Calculated properties

Q: What does r2SCAN meta-GGA give for CsCO in I4/mmm, no. 139?
A: The computed E_gap is 2.98 eV.

Task: estimate the HSE06 with spin–orbit coupling result for cubic nickel diphosphide.
Answer: undoped electrical conductivity over relaxation time at 300 K 6.5 ×10¹⁸ per Ω m s, undoped electrical conductivity over relaxation time at 600 K 15 ×10¹⁸ per Ω m s and undoped electrical conductivity over relaxation time at 900 K 26 ×10¹⁸ per Ω m s

Q: What does r2SCAN+rVV10 give for monoclinic Bi2Ti4O11 (100)/trigonal CaMg2As2 (0001)?
A: The work of separation is 0.79 J m-2, the minimum interfacial distance is 1.90 Å and the potential step due to the interface dipole is 0.09 eV.

Q: What does r2SCAN on a learned potential's paths give for oxygen vacancy diffusion in wolframite-type gallium tantalate (ion charge: -2, path: the easiest)?
A: The activation barrier for hopping is 1.31 eV.

Q: What does HSE06 hybrid DFT give for a pair made of a hydrogen interstitial defect and tellurium on the phosphorus site in GaP (gallium phosphide)?
A: The M_tot (q = 0) is 0 Bohr magnetons.

Task: estimate the r2SCAN meta-GGA result for Y5MgGa4 in P4/mmm, no. 123.
Answer: imaginary dielectric function ε_2 (interband only) at 3 eV 11 and imaginary dielectric function ε_2 (interband only) at 5 eV 5.5

Q: What does DFT (PBEsol) give for Hf substituting for Zr (7-fold site) in Zr3CoSi3 in C2/m (1 in 18)?
A: The energy of substitution is 0.25 eV.

Task: estimate the r2SCAN meta-GGA result for LaNi3Zn2 in P6/mmm, no. 191.
Answer: G 57.1 GPa, tensile modulus 148 GPa, Poisson coefficient 0.30, mass per unit volume 8.10 g/cm3, K 121 GPa and universal elastic anisotropy index 0.04

Task: estimate the r2SCAN+rVV10 result for InAlSnF6 in Cm, no. 8.
Answer: number of 5s electrons per indium atom in filled states 1.8, occupied In 5s band centre relative to the VBM -0.78 eV, number of 5p electrons per indium atom in filled states 0.5, occupied In 5p band centre relative to the VBM -4.24 eV, number of 3p electrons per aluminum atom in filled states 0.5 and occupied Al 3p band centre relative to the VBM -5.79 eV

Q: What does DFT (PBEsol) give for SrMgRh2Ge2 in P-3m1?
A: The frequency of the lowest Γ-point optical mode (negative values denote imaginary frequencies) is 103.2 cm⁻¹, the phonon contribution to the basal-plane electrical resistivity at 300 K is 14.94 micro-ohm cm, the c-axis electron-phonon resistivity at 300 K is 71.08 micro-ohm cm, the total EPC strength λ is 0.378 and the mean free path l_e of conduction electrons at 300 K is 7.412 nm.

Task: estimate the r2SCAN+rVV10 result for AgInSnTe4 in I-4, no. 82 (T = 300 K).
Answer: κ_L 2.0 W m⁻¹ K⁻¹, lattice thermal conductivity without isotope scattering 2.0 W m⁻¹ K⁻¹, lattice contribution to the thermal conductivity with 100 nm grains 1.3 W m⁻¹ K⁻¹, thermal diffusivity of the lattice 1.7 mm²/s, heat capacity at constant volume (C_v) 1.18 MJ/(m³ K) and C_v-weighted anharmonic phonon linewidth as % of frequency 1.5

Q: What does r2SCAN meta-GGA give for Pr5Si4 in P41212, no. 92?
A: The resistivity–mean free path product along the worst axis is 53.4 ×10⁻¹⁶ Ω m² and the spin polarization of the current is 38 %.

Q: What does r2SCAN+U give for BiCrF6 in R-3 (remark: has imaginary modes; without LO-TO splitting)?
A: The highest optical phonon frequency at Γ is 577 cm⁻¹.

Task: estimate the r2SCAN+rVV10 result for a neutral vacancy on the sulfur sublattice in Ba4In2Te2S5 in P4/mbm, no. 127 (Wyckoff position 8k (0.34, 0.84, 0.2), S-rich limit).
Answer: formation energy without structural relaxation 3.48 eV and total magnetic moment change ΔM 0.0 Bohr magnetons

Q: What does r2SCAN meta-GGA give for In4N2PAs in I-4, no. 82 (-1.5% isotropic strain within the (001) plane)?
A: The lattice parameter along the a axis is 5.446 Å, the unit-cell parameter c is 10.96 Å, the mass per unit volume is 6.061 g/cm3, the avg. NN distance r_NN is 2.283 Å, the shortest In–neighbor distance in the first coordination shell is 2.188 Å and the maximum first-shell In–neighbour separation r_max is 2.192 Å.

Q: What does r2SCAN meta-GGA give for the (01-12) surface of BaPtF6 in R-3m (ending in F over 2 F, from the bulk band edges)?
A: The surface ionization potential is 8.08 eV.